We ran GLLB-SC on CaB$_2$C$_2$ (I4/mcm) and found that its calculated E$_g$,dir − E$_g$ (GLLB-SC) is 0.35 eV.

When KGa3 (I-4m2) is calculated with GLLB-SC, the calculated E$_g$,dir − E$_g$ (GLLB-SC) is 0.11 eV.

We ran GLLB-SC on Mg3TeO6 (R-3) and found that its calculated E$_g$,dir − E$_g$ (GLLB-SC) is 0.19 eV.